compound; symmetry; functional; result
C20Sb3O2F5; P1; DFT (r2SCAN); cell volume V (30 atoms) 420.0 Å³
BeRbSb; P63/mmc; mBEEF; "cell volume V 180.3 Å³; number of atoms in the cell 6"
Ti3WHfC5; R3m; DFT (PBE); "cell volume V (hexagonal axes, Z = 3) 320.8 Å³; volume per atom 10.69 Å³"
K2ThAs2O8; P21/c; DFT (r2SCAN); "cell volume V 790.9 Å³; number of atoms in the cell 52"
CoRu; Cmmm; DFT (PBEsol); "cell volume V (4 atoms) 49.36 Å³; volume per atom 12.34 Å³"
Mg7Sr2; R-3m; DFT (r2SCAN); cell volume V (hexagonal axes, Z = 6) 1570 Å³
NbV3Rh4In2; Amm2; PET-MAD-S 1.6 (machine-learned potential); "cell volume V 306.2 Å³; number of formula units Z 2; volume per atom 15.31 Å³"
VTiHfSe6; Cm; rVV10; cell volume V (18 atoms) 415.9 Å³
B3NP2; Imm2; PET-OMAD-S (machine-learned potential); "cell volume V 114.2 Å³; number of formula units Z 2"
NbMnBa2O6; I4/mmm; DFT (r2SCAN); cell volume V (20 atoms) 268.8 Å³
PbI2; P1; DFT (PBE); "cell volume V 889.9 Å³; number of atoms in the cell 18; volume per atom 49.44 Å³"
Al3BSb4; Pmm2; SevenNet-0 (machine-learned potential); "cell volume V 212.8 Å³; number of formula units Z 1; volume per atom 26.60 Å³"